First-principles data

* amorphous Al77Si23 oxynitride with 50% N: r²SCAN+rVV10 (remark: a learned potential made the glass; this method failed its lab check; its conductivities tend to be low) 600 K thermal conductivity by the Allen-Feldman (AF) method 1.82 W/m-K
* non-crystalline TaWGeOx (Ta:W:Ge = 56:25:19): r²SCAN+rVV10 (remark: a learned potential made the glass; this method failed its lab check; its conductivities tend to be low) 100 K thermal conductivity by the Allen-Feldman (AF) method 0.314 W/m-K, 150 K thermal conductivity by the Allen-Feldman (AF) method 0.413 W/m-K, 200 K thermal conductivity by the Allen-Feldman (AF) method 0.482 W/m-K, 250 K thermal conductivity by the Allen-Feldman (AF) method 0.533 W/m-K, 400 K thermal conductivity by the Allen-Feldman (AF) method 0.626 W/m-K, 500 K thermal conductivity by the Allen-Feldman (AF) method 0.658 W/m-K